{"compound": "Y6Si2BiTe3", "space_group": "C2/m", "method": "r2SCAN+rVV10", "field gradient Vzz (Si) [×10²¹ V/m²]": 0.37, "field gradient's asymmetry (Si)": 0.97, "field gradient Vzz (Bi) [×10²¹ V/m²]": 4.23, "field gradient's asymmetry (Bi)": 0.86, "quadrupole coupling size (Bi) [MHz]": 43.1, "highest NQR line (Bi) [MHz]": 6.73}
{"compound": "La2Ni2Ga", "space_group": "Immm", "method": "PBEsol", "lowest optical phonon at the zone centre (negative if imaginary) [cm⁻¹]": 85.24}
{"compound": "RbZn2(BO3)Cl2", "space_group": "R32", "method": "r²SCAN", "energy above hull [meV/atom]": 0.0, "cohesive energy [eV/atom]": 4.38, "density [g/cm³]": 2.94}
{"compound": "Ba3Ag2In9", "space_group": "Immm", "method": "r²SCAN", "colour CIELAB (L*)": 83, "colour CIELAB (a*)": 0.00, "colour CIELAB (b*)": 1, "colour CIELAB (C*)": 1}
{"compound": "CuAu-type CuInS2", "system": "titanium-for-indium substitution (Ti_In), 1 in 8", "method": "r²SCAN", "lattice constant a [Å]": 3.931, "lattice constant c [Å]": 5.435, "mean distance from the doped site to its 4 nearest neighbours [Å]": 2.368, "change in volume per atom [%]": -1.040}
{"compound": "Mg2ScMoO6", "space_group": "P1", "method": "r2SCAN+U", "energy of formation [eV per atom]": -2.9}
{"compound": "LiBeF3", "space_group": "C2/c", "method": "r²SCAN", "electronic permittivity": 1.90, "lowest optical vibration [cm⁻¹]": 86, "highest vibration at Γ, with the longitudinal shift [cm⁻¹]": 1006, "polar coupling factor 1/ε∞ − 1/ε0": 0.339}
{"compound": "Ruddlesden-Popper Ba2SnO4", "space_group": "I4/mmm", "method": "evGW@r2SCAN", "computed band gap [eV]": 5.1}
{"compound": "Ti3Ru2", "space_group": "P4/mmm", "method": "r²SCAN", "volume [Å³ per atom]": 15}
{"compound": "Mn2CoIn", "space_group": "P4mm", "method": "HSE06", "remark": "doubtful: it relaxed to a cell whose proportions differ from the given one's by over 8%", "volume [Å³ per atom]": 17}
{"compound": "Ti2W3O13", "space_group": "C2221", "method": "r2SCAN+U", "energy of formation [eV per atom]": -2.5}
{"compound": "BaAl2Se4", "space_group": "Cccm", "method": "r2SCAN and r2SCAN+rVV10", "static permittivity": 8}